TiCuGaAl [Pmmm] | PET-MAD-S 1.6 (machine-learned potential) | polycrystalline shear modulus in the Voigt-Reuss-Hill approximation 60.96 GPa | Hill-averaged Young's modulus 153.4 GPa | Poisson's ratio from the Hill-averaged bulk and shear moduli 0.258 | isotropic aggregate V_P 5.540 km s⁻¹ | transverse acoustic velocity v_T in polycrystalline form 3.164 km s⁻¹ | θ_D^el 432.4 K